Computed values

## yttrium sesquitelluride (R-3m), F_Te defect, site 6c at 0 0 0.22, in the growth that favours it most
r2SCAN+rVV10 with HSE06 band edges results
remark: further charges may be stable
defect formation energy with E_F halfway between the VBM and CBM: 1.21 eV

## MgHgZn2Se4 (I-42m), Zn vacancy, in the growth that favours it most
r2SCAN+rVV10 with HSE06 band edges results
remark: further charges may be stable
defect formation energy with E_F halfway between the VBM and CBM: 1.43 eV

## Te3SeO8 (P-1), v_Te defect, site 2i at 0.0 0.26 0.43, in the growth that favours it most
r2SCAN+rVV10 with HSE06 band edges results
remark: From another starting structure this defect rearranged the whole cell, so a lower form exists, its energies are upper limits, and its levels may be wrong
defect formation energy with E_F halfway between the VBM and CBM: 1.94 eV

## BaLaAuTeSe2 (Cmcm), N on Te's site, in the growth that favours it most
r2SCAN+rVV10 with HSE06 band edges results
defect formation energy with E_F halfway between the VBM and CBM: 2.97 eV

## SnBa5Te6 (C2/m), F_Te defect, site 8j at 0.24 0.34 0.74, in the growth that favours it most
r2SCAN+rVV10 with HSE06 band edges results
defect formation energy with E_F halfway between the VBM and CBM: 1.41 eV

## BiLuO3 (C2/c), Bi_Lu defect, site 4c at 0.25 0.25 0, in the growth that favours it most
r2SCAN with HSE06 band edges results
remark: further charges may be stable
defect formation energy with E_F halfway between the VBM and CBM: 0.54 eV

## BiAg2SbSe4 (Imma), v_Se defect, site 8h at 0 0.0 0.25, in the growth that favours it most
r2SCAN with HSE06 band edges results
remark: further charges may be stable
defect formation energy with E_F halfway between the VBM and CBM: 0.92 eV

## chalcopyrite SnBeP2, Al_Sn defect, in the growth that favours it most
r2SCAN with HSE06 band edges results
defect formation energy with E_F halfway between the VBM and CBM: 0.10 eV

## zinc phosphorus trisulfide (C2/m), Cl_S defect, site 8j at 0.25 0.33 0.25, in the growth that favours it most
r2SCAN+rVV10 with HSE06 band edges results
defect formation energy with E_F halfway between the VBM and CBM: 1.18 eV

## digallium pentatelluride (Cmc21), I_Te defect, site 4a at 0 0.14 0.57, in the growth that favours it most
r2SCAN+rVV10 with HSE06 band edges results
defect formation energy with E_F halfway between the VBM and CBM: 1.10 eV

## SnGe3O8 (Immm), Al_Ge defect, site 4f at 0.25 0.5 0, in the growth that favours it most
r2SCAN with HSE06 band edges results
remark: further charges may be stable
defect formation energy with E_F halfway between the VBM and CBM: 0.67 eV

## PdTa2S6 (C2/m), S_i defect, in the growth that favours it most
r2SCAN+rVV10 with HSE06 band edges results
remark: further charges may be stable
defect formation energy with E_F halfway between the VBM and CBM: 1.50 eV

## AlGaZnO4 (Imma), v_Al defect, in the growth that favours it most
r2SCAN with HSE06 band edges results
defect formation energy with E_F halfway between the VBM and CBM: 4.23 eV

## MgSr2H6 (P-3m1), Mg_Sr defect, in equilibrium with the phases into which the crystal would decompose
r2SCAN with HSE06 band edges results
defect formation energy with E_F halfway between the VBM and CBM: 1.11 eV

## CoSbS (Pbca), Co vacancy, in the growth that favours it most
r2SCAN with HSE06 band edges results
remark: further charges may be stable
defect formation energy with E_F halfway between the VBM and CBM: 1.59 eV

## Al2Ga3P3S3 (Pmm2), Eu_Ga defect, site 2h at 0.5 0.17 0.49, in the growth that favours it most
r2SCAN with HSE06 band edges results
defect formation energy with E_F halfway between the VBM and CBM: 2.89 eV

## AlZn2CuSe4 (I-42m), Cu_Zn defect, in the growth that favours it most
r2SCAN with HSE06 band edges results
defect formation energy with E_F halfway between the VBM and CBM: -0.09 eV

## cadmium telluride (P6422), Y_Cd defect, in the growth that favours it most
r2SCAN+rVV10 with HSE06 band edges results
defect formation energy with E_F halfway between the VBM and CBM: 0.49 eV

## In2Ba3O6 (I4/mmm), K_Ba defect, site 4e at 0 0 0.18, in the growth that favours it most
r2SCAN with HSE06 band edges results
remark: further charges may be stable
defect formation energy with E_F halfway between the VBM and CBM: 0.87 eV

## PtGeSe (Pca21), N_Se defect, in the growth that favours it most
r2SCAN with HSE06 band edges results
defect formation energy with E_F halfway between the VBM and CBM: 3.71 eV

## BiIr2Ti2As (Pm), Ge_As defect, site 1a at 0.99 0 0.51, in the growth that favours it most
r2SCAN with HSE06 band edges results
defect formation energy with E_F halfway between the VBM and CBM: -0.58 eV

## Ba2In5P5 (Pnma), P vacancy, site 4c at 0.38 0.25 0.51, in the growth that favours it most
r2SCAN+rVV10 with HSE06 band edges results
defect formation energy with E_F halfway between the VBM and CBM: 1.79 eV